compound & symmetry & system & theory & result \\
\hline
NaLiCuBr3 & P2_1/m & - & r2SCAN & hole mass (along b) 1.2 m_e \\
Mg6MnGa2 & Cm & - & r2SCAN & nearest neighbours (Mn–Mn) 2.75 Å; nearest neighbours (Mg–Mn) 2.81 Å; nearest neighbours (Mg–Ga) 2.84 Å \\
La3Y13O24 & C2 & at 300 kelvin & r2SCAN & frequency below which heat is carried in 100 nm grains (50%) 67 cm-1; frequency below which heat is carried in 100 nm grains (90%) 161 cm-1 \\
RbH2Cl & Pmmn & - & r2SCAN+rVV10 & mean Bader basin volume (Rb) 28.5 Å³; mean Bader basin volume (H) 9.3 Å³; mean Bader basin volume (Cl) 38.5 Å³ \\
La2RhAl & Amm2 & - & r2SCAN & mean Bader charge (La) 1.10 e; mean Bader charge (Rh) -2.06 e; mean Bader charge (Al) -0.14 e \\
Ni3Zn & C2/m & - & r2SCAN & magnetisation 0.36 T; spin polarisation at Fermi level -55 % \\
Sr2NbMoO6 & C2/m & - & r2SCAN+U & elastic constant (C46) -7.7 GPa \\
C16H15Cl2NO2S & P-1 & - & r2SCAN+rVV10 shifted to the HSE06 gap & refractive index at long wavelengths 1.77; electronic permittivity 3.13; refractive index at 589 nm 1.81; birefringence at long wavelengths 0.223; birefringence at 589 nm 0.256; Abbe number 25 \\
Nb2Ir2InBi & I-42d & - & r2SCAN & bulk modulus 172 GPa \\
InAlWO6 & P-31c & - & HISS & computed smallest direct gap 5.093 eV \\
BaAg2BiAs & P4/nmm & Rb at the Ba position (Rb_Ba), 1/8 substitution & TM & density of states within about 0.4 eV of the Fermi level 0.301 states/eV per atom \\
HgBeS2 & I-42d & - & r2SCAN & bulk modulus 76 GPa \\
YThCrCoSi4 & Pmmn & (1 0 5)-oriented surface & r2SCAN & surface energy 1.5 J/m² \\
Ca4AsNSe & I4mm & electrons in the conduction band & r2SCAN + SOC & highest power factor over relaxation time (300 K) 3.1 ×10¹⁰ W/(m K² s); highest power factor over relaxation time (600 K) 8.4 ×10¹⁰ W/(m K² s); highest power factor over relaxation time (900 K) 15 ×10¹⁰ W/(m K² s) \\
Ca2Rh3Si5 & C2/c & - & r2SCAN & elastic constant (C46) -12.4 GPa \\
LaYV2O8 & I-4 & - & r2SCAN & formation energy -3.3 eV per atom \\